Computed values

We ran r2SCAN meta-GGA on YMgRh2 (space group Fm-3m) and found that its cell volume V (16 atoms) is 278.2 Å³.
When MgV2O4 (space group Pbcm) is calculated with r2SCAN+U, the cell volume V (28 atoms) is 270.5 Å³.